Crystal & Space group & Case & Theory & Result \\
\hline
RuPt4 & I4/m, No. 87 & - & LDA & average DOS within approximately ±0.2 eV of the Fermi level 1.384 states/eV per atom \\
L12 HfIr3 & - & at 2 GPa & rSCAN & average DOS within approximately ±0.2 eV of the Fermi level 0.654 states/eV per atom; average Fermi velocity 5.119 10⁵ m/s \\